First-principles data

r2SCAN predicts that Cu₆Au₂Zn (space group C2/m, No. 12) has a unscreened plasma energy of free electrons of 6.64 eV, a least unscreened plasma energy over polarisations of 6.23 eV, a plasmonic quality −ε1/ε2 at 633 nm of 1.3, a sunlight absorbed by an opaque piece of 23 %, a daylight through a 10 nm film of 36 % and a width of hyperbolic range of 0.00 eV.
LMBJ gives K₄Au₂PBi (space group Amm2, No. 38) (uniaxial strain ∥ [100]: +2%) an electron effective mass of 0.49 electron masses.
r2SCAN predicts that Ba₂Y₂Li₃Ag (space group I4mm, No. 107) has a formation energy of 0.03 eV per atom.
r2SCAN gives CaPdAgSn (space group F4̄3m, No. 216) a theoretical band gap with spin-orbit coupling of 0.00 eV.
r2SCAN gives La₂Ni₃Ga (space group P6₃/mmc, No. 194) an elastic constant (C11) of 119 GPa, an elastic constant (C12) of 100 GPa, an elastic constant (C13) of 59.8 GPa, an elastic constant (C33) of 106 GPa and an elastic constant (C44) of 18.1 GPa.
r2SCAN predicts that V₃B₃C (space group Cmcm, No. 63) has an electrons per atom (filled shells, V 3d) of 3.9, a band centre from the Fermi level (filled shells, V 3d) of -3.17 eV, an electrons per atom (filled shells, B 2p) of 2.6, an electrons per atom (filled shells, C 2p) of 3.3 and a band centre from the Fermi level (filled shells, C 2p) of -4.54 eV.
r2SCAN gives Y₃Ir₆P₅ (space group Pmmn, No. 59) a volume of 16.3 Å³ per atom.
r²SCAN+rVV10 gives BaGaSb (space group P3m1, No. 156) a theoretical least direct gap with spin-orbit coupling of 0.66 eV.
r2SCAN gives AuScO (space group P1̄, No. 2) a volume of 14.8 Å³ per atom.
PBEsol gives Zr₂RuZn (space group P4/mmm, No. 123) (remark: doubtful) a mean Fermi velocity of 3.477 10⁵ m/s.
r2SCAN predicts that Sc₅Ni₄Rh (space group P4/mmm, No. 123) has a reflectance (450 nm) of 35 %, a reflectance (550 nm) of 33 %, a reflectance (633 nm) of 44 % and a reflectance (650 nm) of 47 %.
r2SCAN predicts that BaSr₅As₄ (space group C2/m, No. 12) has a r2SCAN gap without the coupling of 0.22 eV.
r2SCAN gives NaLiO₂ (space group P6₃/mmc, No. 194) a theoretical band gap of 2.27 eV.
r2SCAN gives Nd₃Ru₂Ge₂ (space group Pbcm, No. 57) an electrons per atom (filled shells, Nd 5d) of 2.1, a band centre from the Fermi level (filled shells, Nd 5d) of -2.12 eV, an electrons per atom (filled shells, Ru 4d) of 7.5, a band centre from the Fermi level (filled shells, Ru 4d) of -1.92 eV, an electrons per atom (filled shells, Ge 4s) of 1.3 and a band centre from the Fermi level (filled shells, Ge 4s) of -8.68 eV.
r2SCAN gives Ba₂Zn(BO₃)₂ (space group C2/m, No. 12) an electron Frohlich coupling of 2.67, an electron polaron binding of 140 meV, an electron polaron mass of 0.87 m_e, a hole Frohlich coupling of 4.99, a hole polaron binding of 264 meV and a mean longitudinal polar phonon of 51 meV.
HSE06 + SOC gives CB electrons in CdGa₂SnAs₄ (space group I4̄2m, No. 121) a highest power factor over relaxation time (300 K) of 0.79 ×10¹⁰ W/(m K² s), a highest power factor over relaxation time (600 K) of 2.4 ×10¹⁰ W/(m K² s) and a highest power factor over relaxation time (900 K) of 7.1 ×10¹⁰ W/(m K² s).
r2SCAN gives YNi₅Si₃ (space group Pnma, No. 62) an elastic constant (C11) of 302 GPa, an elastic constant (C12) of 103 GPa, an elastic constant (C13) of 138 GPa, an elastic constant (C22) of 282 GPa, an elastic constant (C23) of 150 GPa and an elastic constant (C33) of 234 GPa.
PBEsol gives niobium digermanide (space group I4/mmm, No. 139) a phonon-limited resistivity at 300 K of 11.5 μΩ cm. Experimentally, NbGe2 (P6222) has a resistivity of 53.4 μΩ cm.
r²SCAN+SOC predicts that the ScTi₂Ga₄ (101) surface (space group I4/mmm, No. 139) (16.6 Å thin film) (remark: doubtful: it includes the strain energy of another functional's geometry) has a surface energy of 1.51 J/m².
HSE06 gives Zn7HgSe7Te (space group P3m1) (+2% uniaxial strain along [0001]) a theoretical smallest direct gap of 0.940 eV, an energy relative to the unstrained cell of 2.804 meV/atom and a uniaxial stress, positive in tension of 1.918 GPa.
r²SCAN+rVV10 gives V₂MoTe₆ (space group C2/m, No. 12) a bulk modulus of 32 GPa.
r2SCAN gives AgZn3(CO3)4 (space group C2) a Curie Weiss temperature of -3.8 K.
r²SCAN+rVV10 gives BiRhBr₆ (space group C2, No. 5) a mean Bader charge (Bi) of 1.51 e, a mean Bader charge (Rh) of 0.73 e and a mean Bader charge (Br) of -0.37 e.
r2SCAN gives the GaN (101̄0)/HfN interface an interface energy of 0.18 J/m².
r2SCAN predicts that V₃Rh₅ (space group Cmmm, No. 65) has a states at the Fermi level of 0.66 per eV per atom.
r²SCAN+D3(BJ)-ATM predicts that Zn replacing Ag (Zn_{Ag}) in La₄Pt₃Ag (space group Pmm2, No. 25) (on 1 of 4 sublattice sites) (remark: doubtful: it includes the strain energy of another functional's geometry) has a substitution energy of -0.10 eV.
PET-OMat-S (machine-learned potential) predicts that Hf6Sb2As (space group P-62m) has a bulk modulus of 123 GPa.
r2SCAN gives ZrPt₅ (space group Cmmm, No. 65) a mean Bader charge (Zr) of 1.97 e and a mean Bader charge (Pt) of -0.39 e.
PBEsol+DMFT predicts that VFe₂ (space group Fd3̄m, No. 227) has a largest lasting moment of a d shell in the paramagnet of 0.530 μB, a largest instantaneous moment of a d shell of 1.944 μB and a mass enhancement of the quasiparticles of 1.656.
r²SCAN+rVV10 predicts that Ca₃PbI₈ (space group R3̄m, No. 166) has an energy above hull of 2 meV/atom, a cohesive energy of 3.35 eV/atom, a density of 4.52 g/cm³ and a formation energy with spin-orbit coupling of -1.531 eV/atom.
PBEsol predicts that rock-salt ZrC (space group Fm-3m) (-3% biaxial strain in the (110) plane) has a lowest optical phonon at the zone centre (negative if imaginary) of 431.6 cm⁻¹.
r²SCAN + SOC predicts that HfIr3B4 (space group P63/m) (remark: The undoped crystal's own electrons and holes change the coefficient by 10 μV/K or more up to 10²¹ per cm³ at 300 K, up to 10²¹ at 600 K and up to 10²¹ at 900 K, and the second set's often at heavier doping and lower temperature too. Those values, of which some even have their sign reversed, hang on the overlap, and on giving electrons and holes the same relaxation time. r2SCAN can close a real gap. HSE06 gives these bands no gap) has a undoped Seebeck coefficient with scattering by density of states (300 K) of 26 μV/K, a undoped Seebeck coefficient with scattering by density of states (600 K) of 32 μV/K and a undoped Seebeck coefficient with scattering by density of states (900 K) of 30 μV/K.